Simulation summary

compound, space group, system, theory, remark, result
CSe2, "Pa-3, #205", -, hybrid DFT (HSE06), -, theoretical lowest direct band-gap energy E_dir 3.256 eV
spinel MgSc2Se4, "Fd-3m, #227", Mg self-interstitial, hybrid DFT (HSE06), further charges may be stable, (+/2+) charge transition level above the VBM 1.90 eV; (+/2+) charge transition level below the CBM 0.13 eV; (0/+) charge transition level above the VBM 2.00 eV; (0/+) charge transition level below the CBM 0.03 eV
Cu4NiZr, "F-43m, #216", on the lattice of ZrAuCu4, HISS, -, theoretical bandgap 0.00 eV
CdInSbTe, R3m, -, HSE06 + spin-orbit coupling, -, n_i at 300 K 2.3e+13 cm⁻³; n_i at 600 K 1.8e+16 cm⁻³; n_i at 900 K 2.4e+17 cm⁻³
AsGaLa4Se2, "P2/m, #10", -, r²SCAN+rVV10, -, occupied Ga 4p band centre relative to E_F -0.58 eV; As 4s orbital occupancy per atom 1.5; occupied As 4s band centre relative to E_F -10.24 eV; As 4p orbital occupancy per atom 3.8; occupied As 4p band centre relative to E_F -2.25 eV; Se 4p orbital occupancy per atom 4.5
Al4PdPtY2, "Amm2, #38", -, DFT (r2SCAN), -, stiffness matrix element C11 156 GPa; stiffness matrix element C12 98.0 GPa; stiffness matrix element C13 42.5 GPa; stiffness matrix element C22 197 GPa; stiffness matrix element C23 72.5 GPa; stiffness matrix element C33 146 GPa
AlCaInSe4, "I-4, #82", -, DFT (LDA), doubtful: it relaxed to a cell whose proportions differ from the given one's by over 8%, m_h* (harmonic average over directions) 1.002 m0
film of silver (110) on indium nitride (11-20), -, -, r²SCAN+rVV10, -, closest atomic contact across the interface 2.21 angstrom; interface dipole potential -0.539 eV
AlO4Ta, "C2/m, #12", -, hybrid DFT (HSE06), -, theoretical bandgap 5.78 eV
CaLaAsS, R3m, -, r²SCAN+rVV10, -, first-neighbor distance r(Ca–S) 2.97 angstrom; first-neighbor distance r(La–As) 2.97 angstrom
Al7Ge4La2Ni, "P-42_1m, #113", -, DFT (r2SCAN), -, average Bader volume of La 22.2 Å3; average Bader volume of Ni 30.5 Å3; average Bader volume of Al 10.9 Å3; average Bader volume of Ge 30.6 Å3
Ca4N4Si, "P2_1/c, #14", "O-for-N substitution, site 4e at 0.09 0.75 0.51, in the growth that favours it most", r²SCAN with HSE06 band edges, further charges may be stable, defect formation energy of the +1 charge state for E_F at the valence band edge -1.20 eV